Calculated properties

dibarium ferrite in Cm by r2SCAN => conventional cell volume (18 atoms) 289.3 Å³, volume per atom 16.07 Å³
GeMo2N4 in Cmc21 by r2SCAN => conventional cell volume 604.8 Å³, number of atoms in the cell 56